First-principles data

We ran r²SCAN on a (11-23)-oriented surface of Ac<sub>3</sub>AsS<sub>3</sub> in No. 161 and found that its surface energy is 0.86 J/m2.
We ran r²SCAN on Mg2TiGeSe6 in R3 and found that its lowest optical phonon at the zone centre (negative if imaginary) is 63.20 cm⁻¹.
When KCdFe2Br8 in C2/m is calculated with r2SCAN+U+rVV10, the formation energy is -0.94 eV/atom.
We ran r2SCAN+rVV10 on SnY<sub>6</sub>Te<sub>3</sub>S<sub>2</sub> in No. 12 and found that its bulk modulus is 72 GPa.
We ran r²SCAN on MnYbSb<sub>2</sub> in No. 129 (spins up-up-down-down) (remark: 4f moments left out) and found that its net magnetic moment is 0.00 μB/atom.
When Ac<sub>2</sub>LiRbO<sub>4</sub> in No. 63 is calculated with r²SCAN, the formation energy is -2.84 eV/atom.
When Mg on Lu's site in LuY3O6 in C2 (site 4c at 0.25 0.28 0.22, in the growth that favours it most) is calculated with r2SCAN with HSE06 band edges, the formation energy with Fermi level in mid gap is 0.62 eV.
When the 119Sn Mössbauer parameters of SnAu<sub>8</sub>Ca<sub>2</sub> in No. 12 is calculated with r²SCAN, the isomer shift against CaSnO3 or SnO2 (Sn) is 2.12 mm/s, the quadrupole splitting (Sn) is 1.25 mm/s, the field gradient Vzz (Sn) is -14.8 ×10²¹ V/m² and the field gradient's asymmetry (Sn) is 0.35.
When Cu<sub>3</sub>ZrS<sub>4</sub> in No. 215 is calculated with GGA-PBEsol, the Poisson's ratio (Hill average) is 0.292, the longitudinal speed of sound in a polycrystal is 3.820 km/s, the transverse speed of sound in a polycrystal is 2.072 km/s and the elastic Debye temperature is 251.7 K.
When In<sub>6</sub>Nb<sub>3</sub>Si in No. 187 is calculated with r²SCAN, the formation energy is -0.09 eV/atom.
We ran r²SCAN on Al<sub>2</sub>Ga<sub>9</sub>Y<sub>3</sub> in No. 71 and found that its interband ε2 (3 eV) is 20 and its interband ε2 (5 eV) is 6.7.
We ran r2SCAN+rVV10 on MoSi<sub>2</sub>(110)/h-BN monolayer and found that its unrelaxed work of separation is 0.370 J/m², its spacing is 3.538 Å, its work function of the contact is 4.190 eV and its change of vacuum level on adding the sheet is -0.552 eV.